First-principles data

Hf2 O8 Ti1 Zr1 (C2/m), under biaxial strain of +1% in the (001) plane / G0W0+BSE / lowest direct exciton binding energy: 0.591 eV / index of refraction n at a wavelength of 589 nm accounting for electron-hole attraction: 2.177
F8 In1 Na5 (R-3m), initial structure: C2/m / HSE06+BSE / lowest direct exciton binding energy: 1.807 eV / lowest bright exciton energy: 5.035 eV / photon energy at which the absorption coefficient reaches 10 μm⁻¹: 4.884 eV / power reflection coefficient at 589 nm: 3.019 % / refractive index at 589 nm: 1.421
BaSrYVO6 (I-4), on the lattice of BaSrYTaO6 / HSE06+BSE / lowest direct exciton binding energy: 0.893 eV
chloroform (CHCl3) (P63), at a pressure of 3 GPa / HSE06+BSE / lowest direct exciton binding energy: 2.338 eV / lowest bright exciton energy: 4.857 eV / index of refraction n at a wavelength of 589 nm accounting for electron-hole attraction: 1.827
CAS2 (CaAl2Si2O8) (P-3) / G0W0+BSE / lowest direct exciton binding energy: 0.964 eV / lowest bright exciton energy: 7.195 eV / index of refraction n at a wavelength of 589 nm accounting for electron-hole attraction: 1.616 [experiment: CaAl2Si2O8 (anorthite, P-1): refractive index 1.59 (at 589 nm, average index)]
α-quartz silica, +1% axial strain in the [0001] direction / HSE06+BSE / lowest direct exciton binding energy: 1.156 eV / index of refraction n at a wavelength of 589 nm accounting for electron-hole attraction: 1.599 [experiment: unstrained SiO2 (quartz, P3121): refractive index 1.553 (at 589.3 nm, 293 K); unstrained SiO2 (α-quartz, P3121): exciton binding energy 0.6 eV (single crystal, approximate, absorption edge minus first exciton peak)]
Cs2 F1 H4 In1 (P4/mmm) / HSE06+BSE / lowest direct exciton binding energy: 0.839 eV
F1 Nb1 O3 Tl2 (I4mm) / HSE06+BSE / lowest direct exciton binding energy: 0.422 eV / lowest bright exciton energy: 3.454 eV / index of refraction n at a wavelength of 589 nm accounting for electron-hole attraction: 2.416